- MgSn4SeTe4 [I4mm]: DFT (PBEsol) average volume per atom 29.2 A^3/atom
- ZnSnF6 [R-3]: r2SCAN meta-GGA net magnetization 0.00 μB/atom
- CdTe(110) (F-43m)/CdZnTe2(112) (P-4m2) [zincblende (110)], coincidence cell 2: HSE06 hybrid DFT (remark: not checked against measurements) valence band discontinuity ΔEv (positive if higher in CdTe) -0.07 eV, conduction band discontinuity ΔEc (positive if higher in CdTe) -0.31 eV
- Au2ZnGeTe4 [I-42m]: r2SCAN meta-GGA lowest zone-centre optic mode frequency (negative when imaginary) 20.40 cm-1